Gd3PdRh5In3 [Imm2]; PBEsol (remark: another spin order may be lower); net magnetic moment 21.31 μB per formula unit
NpSrO3 [Imma]; r²SCAN+U; total spin moment 0.00 μB/formula unit
Ti2Ag [Cmmm]; LDA; total spin moment per formula unit 0.00 μB
CdGeAs2N4 [P2_1]; r²SCAN+rVV10; net moment 0.00 μB per formula unit